DFT results

crystal	symmetry	theory	cell volume V [Å³]	number of formula units Z
monoclinic O6 Sr3 W1	No. 14	r2SCAN+U	295.4	2